crystal, symmetry, case, functional, remark, result
LaFeGe₂O₇, P2₁/c, -, r²SCAN+U, -, formation energy -2.36 eV/atom
"a-ZrO₂-TiO₂ (45 mol% TiO₂, balance ZrO₂)", -, -, r²SCAN+rVV10, a learned potential made the glass; this method failed its lab check; its conductivities tend to be low, Allen-Feldman thermal conductivity at 300 K 1.09 W/(m K); thermal diffusivity at 300 K 0.420 mm²/s
Pt3Pd, P63/mmc, "(0001) surface, 9.3 Å film", HISS, doubtful, density of states within about 0.2 eV of the Fermi level 0.816 states/eV per atom
Mg₃Sc₅N₇, R3m, -, r²SCAN, -, density 3.64 g/cm³; energy above competing phases 178 meV/atom; cohesive energy 5.50 eV/atom